DFT results

Q: What does r²SCAN give for Y4PdAg [F-43m]?
A: The principal component of the electric field gradient at the palladium site is 12.9 ×10²¹ V/m², the palladium electric field gradient (EFG) asymmetry parameter is 0.00, the absolute value of the nuclear quadrupole coupling constant of palladium is 206 MHz, the frequency of the uppermost Pd NQR line is 61.8 MHz, the principal component of the electric field gradient at the silver site is 0.50 ×10²¹ V/m² and the silver electric field gradient (EFG) asymmetry parameter is 0.00.